Simulation summary

| Compound | Symmetry | Theory | ΔHf [eV/atom] |
|---|---|---|---|
| BaCuO₂ | #123 | RPA@r²SCAN | -1.79 |